Formula & Space group & Method & Result \\
\hline
Al2Ga2Sb3P & Cmm2 & optB88-vdW & unit cell volume 443.5 Å³; number of formula units Z 2 \\
KYAg10 & P6/mmm & PET-OMAD-S (machine-learned potential) & unit cell volume (Z = 1) 242.4 Å³; volume per atom 20.20 Å³ \\
Sc2RuGa3 & P63/mmc & r²SCAN & unit cell volume 199.6 Å³; number of formula units Z 2 \\
Ag2Se & Pn-3m & GGA-PBEsol & unit cell volume 174.9 Å³; number of formula units Z 2; volume per atom 29.15 Å³ \\
Sn4SSeTe2 & C2/m & PET-OMAD-S (machine-learned potential) & unit cell volume 445.4 Å³; number of atoms in the cell 16; volume per atom 27.84 Å³ \\
VMoGe4 & C2/m & r2SCAN+SOC & unit cell volume 177.2 Å³; number of atoms in the cell 12 \\
Zr5Nb & Pmm2 & PET-OMAD-S (machine-learned potential) & unit cell volume 128.4 Å³; number of atoms in the cell 6 \\
Sc2Ge2O7 & Fd-3m & r²SCAN & unit cell volume (88 atoms) 892.2 Å³ \\
Mg3NSb & Pm-3m & rSCAN & unit cell volume 81.94 Å³; number of formula units Z 1 \\
InAlAs2 & P3m1 & GGA-PBEsol & unit cell volume 203.8 Å³; number of atoms in the cell 8; volume per atom 25.47 Å³ \\
ScGaN2 & Cmmm & r²SCAN & unit cell volume 253.7 Å³; number of atoms in the cell 24; volume per atom 10.57 Å³ \\
NiCu3 & P-6m2 & PET-OMat-S (machine-learned potential) & unit cell volume (4 atoms) 45.93 Å³ \\
LaCu8Al4 & I4/mmm & r²SCAN & unit cell volume (Z = 2) 377.0 Å³ \\
NaCoF3 & P2_1/m & r2SCAN+U & unit cell volume (Z = 2) 113.7 Å³; volume per atom 11.37 Å³ \\
Ti5Ir & C2/m & GGA-PBEsol & unit cell volume (12 atoms) 188.5 Å³; volume per atom 15.71 Å³ \\
SrCdDySbO6 & F-43m & GGA-PBE & unit cell volume (40 atoms) 580.3 Å³ \\